{"compound": "BN", "space_group": "F-43m", "method": "PBE", "cell volume (Z = 4) [Å³]": 47.65}
{"compound": "LiFe6Si4", "space_group": "R-3m", "method": "PBE", "volume of the conventional unit cell (hexagonal axes) [Å³]": 392.7, "number of formula units Z": 3}